We ran a calculation of the electrons' pair interaction (RPA screening on LDA's bands, with Morel-Anderson retardation) on Ni$_{2}$BaP$_{2}$ (No. 139) and found that its effective Coulomb repulsion μ* at a phonon energy scale of 25 meV is 0.11.